Simulation summary

## Fe₃CoAl₄ [P1]
r2SCAN+DMFT at 600 K with a fixed double counting results
magnetic ions' share of the states at the poorer edge of the gap by DMFT, taken as 0 if there is no gap or a wide band sets it: 0.00 %